{"formula": "amorphous Zr–Si (66 at.% Zr and 34 at.% Si)", "xc": "DFT-r2SCAN", "remark": "a learned potential made the glass", "vibrational entropy (300 K) [k_B per atom]": 3.73, "E_ZPE [meV per atom]": 36.4}
{"formula": "trigonal nickel indium antimonide Ni₉In₂Sb", "sg": "P3̄m1", "xc": "PBEsol+DMFT", "γ [mJ/(mol K²)]": 49.70}
{"formula": "orthorhombic zirconium rhodium silicide ZrRhSi", "sg": "Pnma", "xc": "DFT-r2SCAN", "energy above the convex hull [meV per atom]": 0.0, "cohesive energy [eV atom⁻¹]": 6.43, "N(EF) [per eV per atom]": 0.61, "unrenormalized Sommerfeld coefficient γ0 [mJ/(mol K²)]": 4.29, "mass density [g/cm3]": 7.69}
{"formula": "amorphous Hf78Al22 oxide", "xc": "r²SCAN+rVV10", "remark": "a learned potential made the glass", "vibrational entropy (300 K) [k_B per atom]": 2.26, "E_ZPE [meV per atom]": 72.2}